* MgNi₄O₅(O₂)₂ (space group P2/c, monoclinic): r2SCAN+U calculated Eg^dir 0.48 eV
* Ba2Sn3O8 (space group C2/m): HSE calculated Eg^dir 4.45 eV
* C₁₈H₁₁ClN₂S (space group P1̄, triclinic): HSE calculated Eg^dir 3.63 eV, calculated band gap with SOC 3.57 eV
* FrRhH₄ (space group C2/c, monoclinic): HSE calculated Eg^dir 2.22 eV, calculated band gap with SOC 2.22 eV, calculated SOC-corrected minimum direct gap 2.22 eV
* KDy(C₂O₄)(SO₄)·H₂O (space group P2₁/c, monoclinic): HSE (remark: 4f levels left out) calculated Eg^dir 5.06 eV
* Na3Ni2RuO6 (space group C2/m): r2SCAN+U calculated Eg^dir 1.18 eV
* La₄AgO₇ (space group C2/m, monoclinic): HSE calculated Eg^dir 1.50 eV, crystallographic density Dx 6.83 g/cm3, E_hull (compound itself excluded from the hull) 53 meV atom⁻¹
* MgMn2SnO6 (space group R3): r2SCAN+U calculated Eg^dir 0.89 eV, calculated band gap with SOC 0.79 eV
* CaAcTcN4 (space group P21/m): HSE calculated Eg^dir 2.66 eV, calculated band gap with SOC 2.53 eV, calculated SOC-corrected minimum direct gap 2.66 eV
* K6Te2Se (space group Immm): HSE calculated Eg^dir 2.93 eV, calculated band gap with SOC 2.73 eV, calculated SOC-corrected minimum direct gap 2.78 eV
* Cs₂PuI₂Cl₄ (space group C2/m, monoclinic): HSE calculated Eg^dir 2.04 eV
* C5H4O2S3 (space group P21/c): r2SCAN+rVV10 calculated Eg^dir 1.90 eV
* HgRuF₅ (space group C2/c, monoclinic): HSE calculated Eg^dir 1.70 eV
* Rb₂PrSmSe₄ (space group P2/m, monoclinic): HSE (remark: 4f levels left out) calculated Eg^dir 2.64 eV
* C44H22F4N4 (space group P-1): HSE calculated Eg^dir 0.80 eV, calculated band gap with SOC 0.80 eV
* Ca₈Sn₂Te₉ (space group P3̄m1, trigonal): HSE calculated Eg^dir 0.54 eV, calculated band gap with SOC 0.29 eV